DFT results

* Hf2 S5 Se1 V1 (Cm): HSE (remark: another spin order may be lower) magnetic moment 1.00 μB per formula unit
* K1 O10 V4 (Cmcm): r²SCANh (remark: in its own antiferromagnetic order) total spin moment 0.00 μB per formula unit
* Be2 Os1 (P63/mmc): r²SCAN total spin moment 0.00 μB/formula unit
* CuMoO4 (C2/c): TPSS net magnetic moment 1.00 μB/formula unit
* Co6 Sc4 Ta1 Zr1 (I4/mmm): GGA-PBEsol (remark: another spin order may be lower) net magnetic moment 2.55 μB/formula unit
* MoSi5Sn6 (P3m1): WC (remark: another spin order may be lower) net magnetic moment 2.01 μB per formula unit
* B7 Be7 Os3 (Cm): r²SCAN magnetic moment per formula unit 0.00 μB
* Fe11 Na2 O17 (R-3m): r²SCAN+U total magnetic moment 0.00 μB per formula unit
* Mn3 O6 Rb1 (Cmcm): r²SCAN net magnetic moment 0.00 μB per formula unit
* A-type Eu2O3: GGA-PBE net moment per formula unit 12.0 μB
* Ag1 Cu1 I2 (Pccm): optB86b-vdW magnetic moment per formula unit 0.00 μB
* Cd1 Lu1 Ni4 (F-43m): GGA-PBE total spin moment 0.00 μB/formula unit
* MnFeSe2 (P-4m2): DFT-LDA (remark: other calculations of this phase find no net moment) magnetic moment 3.32 μB/formula unit
* Ag2 Al1 I1 O6 (Fm-3m): r²SCAN magnetic moment per formula unit 0.00 μB
* C1 Zr2 (P-3m1): r²SCAN magnetic moment 0.00 μB/formula unit
* Cl6 Cr1 Sc1 (P-31c): r²SCAN+U+rVV10 (remark: the magnetic order is undecided) total spin moment per formula unit 0.00 μB
* B2 Mo3 Si1 V2 (C2): r²SCAN net moment 0.00 μB/formula unit
* Cu1 Pd5 Zr6 (P-1): r²SCAN magnetic moment 0.00 μB per formula unit
* Al8BiAs7 (F-43m): r²SCAN total magnetic moment 0.00 μB per formula unit
* Heusler MnCo2Sb (Fm-3m): r²SCAN net magnetic moment 6.0 μB per formula unit
* Be2 Mg1 S4 (Pnnm): r²SCAN total magnetic moment per formula unit 0.00 μB
* Ni1 Pd1 (R-3m): r²SCAN magnetic moment 1.14 μB/formula unit
* K2HgCd2Te4 (C2/c): r²SCAN+rVV10 magnetic moment 0.00 μB per formula unit
* Ir1 Ni2 Rh1 (Cm): r²SCAN magnetic moment 1.6 μB per formula unit